Calculated properties

r2SCAN meta-GGA gives Ba2ZnAl4Si3 (P-4m2) an elastic constant C11 of 93.9 GPa, an elastic constant C12 of 42.7 GPa, an elastic constant C13 of 40.6 GPa, an elastic constant C33 of 108 GPa, an elastic constant C44 of 54.5 GPa and an elastic constant C66 of 40.0 GPa.
r2SCAN meta-GGA predicts that AgGaSeS (Cc) has an elastic constant C11 of 93.8 GPa, an elastic constant C12 of 39.7 GPa, an elastic constant C13 of 51.4 GPa, an elastic constant C22 of 97.5 GPa, an elastic constant C23 of 54.7 GPa and an elastic constant C33 of 70.5 GPa.
r2SCAN meta-GGA gives WCuAl2 (Cmmm) an elastic constant C44 of 106 GPa, an elastic constant C55 of 43.3 GPa and an elastic constant C66 of 124 GPa.
r2SCAN+rVV10 predicts that K2MoO2S2 (C2/c) has an elastic constant C46 of 2.0 GPa.